{"formula": "Ho2O2S", "sg": "P-3m1", "case": "T/K = 600", "xc": "DFT-r2SCAN", "κL along a [W/m·K]": 8.3, "LTC along the b-axis [W/m·K]": 8.3, "κL,c [W/m·K]": 5.5}
{"formula": "calcium gallium arsenide (CaGa2As2)", "sg": "P63/mmc", "case": "T/K = 300", "xc": "DFT-r2SCAN", "κL along a [W/m·K]": 8.0, "LTC along the b-axis [W/m·K]": 8.0, "κL,c [W/m·K]": 5.9}
{"formula": "Zn4MnTe4Se", "sg": "I-4", "case": "T/K = 300", "xc": "r2SCAN+rVV10", "lattice contribution to the thermal conductivity [W/m·K]": 8.8, "isotopically pure κph [W/m·K]": 9.0, "κL at 100 nm grain size [W/m·K]": 3.5, "lattice thermal diffusivity [mm²/s]": 6.1, "constant-volume heat capacity [MJ/(m³ K)]": 1.45, "heat-capacity-weighted anharmonic linewidth-to-frequency ratio in percent": 1.0}
{"formula": "zircon-type LaVO4", "case": "T/K = 300", "xc": "DFT-r2SCAN", "lattice contribution to the thermal conductivity [W/m·K]": 8.0, "isotopically pure κph [W/m·K]": 8.1, "κL at 100 nm grain size [W/m·K]": 5.5, "lattice thermal diffusivity [mm²/s]": 3.9, "constant-volume heat capacity [MJ/(m³ K)]": 2.06, "heat-capacity-weighted anharmonic linewidth-to-frequency ratio in percent": 1.8}
{"formula": "barium manganese telluride (Ba2MnTe3)", "sg": "Pnma", "case": "T/K = 300", "xc": "r2SCAN+rVV10", "lattice contribution to the thermal conductivity [W/m·K]": 1.4, "isotopically pure κph [W/m·K]": 1.4, "κL at 100 nm grain size [W/m·K]": 1.1, "lattice thermal diffusivity [mm²/s]": 1.2, "constant-volume heat capacity [MJ/(m³ K)]": 1.12, "heat-capacity-weighted anharmonic linewidth-to-frequency ratio in percent": 1.4}
{"formula": "YIn(BO3)2", "sg": "R-3", "case": "T/K = 300", "xc": "DFT-r2SCAN", "κL along a [W/m·K]": 11, "LTC along the b-axis [W/m·K]": 11, "κL,c [W/m·K]": 9.4}
{"formula": "defect spinel Zn2Ti3O8", "case": "T/K = 600", "xc": "DFT-r2SCAN", "lattice contribution to the thermal conductivity [W/m·K]": 4.1, "isotopically pure κph [W/m·K]": 4.1, "κL at 100 nm grain size [W/m·K]": 2.7, "lattice thermal diffusivity [mm²/s]": 1.2, "constant-volume heat capacity [MJ/(m³ K)]": 3.37, "heat-capacity-weighted anharmonic linewidth-to-frequency ratio in percent": 6.0}
{"formula": "yttrium vanadium sulfide (YVS3)", "sg": "Pnma", "case": "T/K = 600", "xc": "DFT-r2SCAN", "lattice contribution to the thermal conductivity [W/m·K]": 1.5, "isotopically pure κph [W/m·K]": 1.5, "κL at 100 nm grain size [W/m·K]": 1.3, "lattice thermal diffusivity [mm²/s]": 0.73, "constant-volume heat capacity [MJ/(m³ K)]": 2.10, "heat-capacity-weighted anharmonic linewidth-to-frequency ratio in percent": 4.0}
{"formula": "Ga(SO4)F", "sg": "P-1", "case": "T/K = 300", "xc": "DFT-r2SCAN", "lattice contribution to the thermal conductivity [W/m·K]": 5.0, "isotopically pure κph [W/m·K]": 5.0, "κL at 100 nm grain size [W/m·K]": 3.8, "lattice thermal diffusivity [mm²/s]": 2.1, "constant-volume heat capacity [MJ/(m³ K)]": 2.39, "heat-capacity-weighted anharmonic linewidth-to-frequency ratio in percent": 2.0}
{"formula": "Dy2O2(SO4)", "sg": "C2/c", "case": "at 300 K", "xc": "DFT-r2SCAN", "lattice contribution to the thermal conductivity [W/m·K]": 4.1, "isotopically pure κph [W/m·K]": 4.2, "κL at 100 nm grain size [W/m·K]": 3.3, "lattice thermal diffusivity [mm²/s]": 1.7, "constant-volume heat capacity [MJ/(m³ K)]": 2.49, "heat-capacity-weighted anharmonic linewidth-to-frequency ratio in percent": 1.7}
{"formula": "BaAgAuSnSe4", "sg": "C2", "case": "at 300 K", "xc": "r2SCAN+rVV10", "κL along a [W/m·K]": 0.70, "LTC along the b-axis [W/m·K]": 0.59, "κL,c [W/m·K]": 0.93}
{"formula": "zinc beryllium oxide (ZnBe3O4)", "sg": "I-42m", "case": "T/K = 300", "xc": "DFT-r2SCAN", "lattice contribution to the thermal conductivity [W/m·K]": 40, "isotopically pure κph [W/m·K]": 42, "κL at 100 nm grain size [W/m·K]": 19, "lattice thermal diffusivity [mm²/s]": 13, "constant-volume heat capacity [MJ/(m³ K)]": 3.12, "heat-capacity-weighted anharmonic linewidth-to-frequency ratio in percent": 0.55}
{"formula": "Cu3(OH)2F4", "sg": "P21/c", "case": "at 300 K", "xc": "DFT-r2SCAN", "κL along a [W/m·K]": 2.8, "LTC along the b-axis [W/m·K]": 2.2, "κL,c [W/m·K]": 4.0}
{"formula": "barium manganese tantalum oxide (Ba2MnTaO6)", "sg": "I4/mmm", "case": "T/K = 300", "xc": "r2SCAN+U", "κL along a [W/m·K]": 7.6, "LTC along the b-axis [W/m·K]": 7.6, "κL,c [W/m·K]": 5.3}
{"formula": "ordered MnSe1.5S0.5", "sg": "Pm", "case": "T/K = 600", "xc": "r2SCAN+rVV10", "remark": "metallic, and in good metals electrons carry most of the heat; the lattice part leaves out scattering by electrons, so may be too high", "lattice contribution to the thermal conductivity [W/m·K]": 7.3, "isotopically pure κph [W/m·K]": 7.4, "κL at 100 nm grain size [W/m·K]": 5.5, "lattice thermal diffusivity [mm²/s]": 3.6, "constant-volume heat capacity [MJ/(m³ K)]": 2.01, "heat-capacity-weighted anharmonic linewidth-to-frequency ratio in percent": 1.3}
{"formula": "KNaPrTaO5", "sg": "P4/nmm", "case": "T/K = 300", "xc": "DFT-r2SCAN", "lattice contribution to the thermal conductivity [W/m·K]": 2.7, "isotopically pure κph [W/m·K]": 2.7, "κL at 100 nm grain size [W/m·K]": 2.0, "lattice thermal diffusivity [mm²/s]": 1.2, "constant-volume heat capacity [MJ/(m³ K)]": 2.20, "heat-capacity-weighted anharmonic linewidth-to-frequency ratio in percent": 3.9}
{"formula": "Y2O(CN2)2", "sg": "C2/c", "case": "T/K = 300", "xc": "DFT-r2SCAN", "κL along a [W/m·K]": 4.1, "LTC along the b-axis [W/m·K]": 4.3, "κL,c [W/m·K]": 5.3}
{"formula": "magnesium manganese scandium sulfide (Mg2MnSc2S6)", "sg": "C2/m", "case": "T/K = 300", "xc": "DFT-r2SCAN", "lattice contribution to the thermal conductivity [W/m·K]": 2.8, "isotopically pure κph [W/m·K]": 2.8, "κL at 100 nm grain size [W/m·K]": 2.1, "lattice thermal diffusivity [mm²/s]": 1.5, "constant-volume heat capacity [MJ/(m³ K)]": 1.94, "heat-capacity-weighted anharmonic linewidth-to-frequency ratio in percent": 3.2}
{"formula": "orthorhombic ErFeO3", "case": "T/K = 600", "xc": "r2SCAN+U", "κL along a [W/m·K]": 2.8, "LTC along the b-axis [W/m·K]": 2.5, "κL,c [W/m·K]": 2.8}
{"formula": "CaLaAsSe", "sg": "R3m", "case": "T/K = 300", "xc": "r2SCAN+rVV10", "lattice contribution to the thermal conductivity [W/m·K]": 6.8, "isotopically pure κph [W/m·K]": 7.0, "κL at 100 nm grain size [W/m·K]": 4.6, "lattice thermal diffusivity [mm²/s]": 4.8, "constant-volume heat capacity [MJ/(m³ K)]": 1.42, "heat-capacity-weighted anharmonic linewidth-to-frequency ratio in percent": 0.73}
{"formula": "manganese vanadium oxide (MnV2O5)", "sg": "Cmcm", "case": "T/K = 300", "xc": "r2SCAN+U", "lattice contribution to the thermal conductivity [W/m·K]": 10, "isotopically pure κph [W/m·K]": 10, "κL at 100 nm grain size [W/m·K]": 6.1, "lattice thermal diffusivity [mm²/s]": 3.6, "constant-volume heat capacity [MJ/(m³ K)]": 2.74, "heat-capacity-weighted anharmonic linewidth-to-frequency ratio in percent": 2.3}
{"formula": "γ-eucryptite (LiAlSiO4)", "sg": "Pc", "case": "T/K = 600", "xc": "DFT-r2SCAN", "lattice contribution to the thermal conductivity [W/m·K]": 4.0, "isotopically pure κph [W/m·K]": 4.0, "κL at 100 nm grain size [W/m·K]": 3.3, "lattice thermal diffusivity [mm²/s]": 1.3, "constant-volume heat capacity [MJ/(m³ K)]": 3.11, "heat-capacity-weighted anharmonic linewidth-to-frequency ratio in percent": 3.5}
{"formula": "mercury molybdenum oxide (Hg2Mo2O7)", "sg": "P-1", "case": "T/K = 600", "xc": "DFT-r2SCAN", "lattice contribution to the thermal conductivity [W/m·K]": 1.4, "isotopically pure κph [W/m·K]": 1.4, "κL at 100 nm grain size [W/m·K]": 1.3, "lattice thermal diffusivity [mm²/s]": 0.54, "constant-volume heat capacity [MJ/(m³ K)]": 2.52, "heat-capacity-weighted anharmonic linewidth-to-frequency ratio in percent": 7.1}
{"formula": "LaAuO2", "sg": "Immm", "case": "at 300 K", "xc": "DFT-r2SCAN", "κL along a [W/m·K]": 8.3, "LTC along the b-axis [W/m·K]": 7.2, "κL,c [W/m·K]": 14}
{"formula": "Ba2CuO2Se", "sg": "P4/mmm", "case": "T/K = 300", "xc": "DFT-r2SCAN", "κL along a [W/m·K]": 4.9, "LTC along the b-axis [W/m·K]": 4.9, "κL,c [W/m·K]": 2.6}
{"formula": "Lu4Hf3O12", "sg": "P-1", "case": "at 600 K", "xc": "DFT-r2SCAN", "κL along a [W/m·K]": 3.0, "LTC along the b-axis [W/m·K]": 3.4, "κL,c [W/m·K]": 2.7}
{"formula": "Nd2Ti2O5S2", "sg": "I4/mmm", "case": "T/K = 300", "xc": "DFT-r2SCAN", "lattice contribution to the thermal conductivity [W/m·K]": 5.1, "isotopically pure κph [W/m·K]": 5.1, "κL at 100 nm grain size [W/m·K]": 3.9, "lattice thermal diffusivity [mm²/s]": 2.3, "constant-volume heat capacity [MJ/(m³ K)]": 2.17, "heat-capacity-weighted anharmonic linewidth-to-frequency ratio in percent": 3.9}
{"formula": "KZn4Sb3O12", "sg": "R3", "case": "at 600 K", "xc": "DFT-r2SCAN", "lattice contribution to the thermal conductivity [W/m·K]": 2.7, "isotopically pure κph [W/m·K]": 2.7, "κL at 100 nm grain size [W/m·K]": 2.0, "lattice thermal diffusivity [mm²/s]": 0.89, "constant-volume heat capacity [MJ/(m³ K)]": 3.06, "heat-capacity-weighted anharmonic linewidth-to-frequency ratio in percent": 3.3}
{"formula": "Ag2CdSiS4", "sg": "I-42m", "case": "T/K = 300", "xc": "DFT-r2SCAN", "κL along a [W/m·K]": 0.72, "LTC along the b-axis [W/m·K]": 0.72, "κL,c [W/m·K]": 0.51}
{"formula": "Zr2FePtBi2 intermetallic", "sg": "I-42d", "case": "T/K = 600", "xc": "DFT-r2SCAN", "lattice contribution to the thermal conductivity [W/m·K]": 3.4, "isotopically pure κph [W/m·K]": 3.4, "κL at 100 nm grain size [W/m·K]": 2.4, "lattice thermal diffusivity [mm²/s]": 1.8, "constant-volume heat capacity [MJ/(m³ K)]": 1.92, "heat-capacity-weighted anharmonic linewidth-to-frequency ratio in percent": 1.5}
{"formula": "B2SO6", "sg": "Ibam", "case": "T/K = 300", "xc": "DFT-r2SCAN", "lattice contribution to the thermal conductivity [W/m·K]": 8.6, "isotopically pure κph [W/m·K]": 8.6, "κL at 100 nm grain size [W/m·K]": 6.8, "lattice thermal diffusivity [mm²/s]": 3.7, "constant-volume heat capacity [MJ/(m³ K)]": 2.30, "heat-capacity-weighted anharmonic linewidth-to-frequency ratio in percent": 3.5}
{"formula": "β′-MoO3", "sg": "P21/c", "case": "at 600 K", "xc": "DFT-r2SCAN", "κL along a [W/m·K]": 4.6, "LTC along the b-axis [W/m·K]": 2.3, "κL,c [W/m·K]": 3.0}